Calculated properties

Task: estimate the GFN1-xTB (tight binding) result for Al3In2As5 [#160].
Answer: cell volume (hexagonal axes, 30 atoms) 708.8 Å³

Task: estimate the r2SCAN result for Rb2TlBiO4 [I-4].
Answer: cell volume 345.3 Å³ and number of formula units Z 2